First-principles data

Formula, Space group, Functional, Remark, Result
Sr2NiMoO6, I4/m, Boltzmann equation in r2SCAN+U, without scattering by spins, ratio of the best direction's lattice thermal conductivity to the worst's at 300 K by the Boltzmann equation in r2SCAN+U 1.16; lattice thermal conductivity in r2SCAN+U at 300 K in the worst direction 2.43 W/(m K); mean lattice thermal conductivity at 300 K by the Boltzmann equation in r2SCAN+U 2.56 W/(m K)
double perovskite Mn2CrSbO6, -, Boltzmann equation in r2SCAN+U, without scattering by spins, ratio of the best direction's lattice thermal conductivity to the worst's at 300 K by the Boltzmann equation in r2SCAN+U 1.21; lattice thermal conductivity in its worst direction at 300 K by the Boltzmann equation in r2SCAN+U 4.12 W/(m K); mean lattice thermal conductivity in r2SCAN+U at 300 K 4.50 W/(m K)